Calculations on SrAg2O4 (I41/a) with r2SCAN meta-GGA yield a B/G of 2.50, a v_l of 5.01 km s⁻¹, a sound velocity v_T (shear mode) of 2.56 km s⁻¹, a Debye sound velocity v_D of 2.87 km s⁻¹, a Debye temp. of 357 K and a κ_min of 0.98 W/mK.
With r2SCAN meta-GGA, we obtain for Y2ZrZn6 (P6/mmm) a local magnetic moment on Y of 0.03 Bohr magnetons and a local magnetic moment on Zr of 0.31 Bohr magnetons.
Calculations on KCaIrH6 (F-43m) with r2SCAN meta-GGA yield a Bader partial charge averaged over K sites of 0.77 e, a Bader partial charge averaged over Ca sites of 1.59 e, a Bader partial charge averaged over Ir sites of 0.00 e and a Bader partial charge averaged over H sites of -0.39 e.
With r2SCAN meta-GGA, we obtain for URu2Zn (P4/mmm) an interband imaginary permittivity ε″ at 3 eV of 26 and an interband imaginary permittivity ε″ at 5 eV of 16.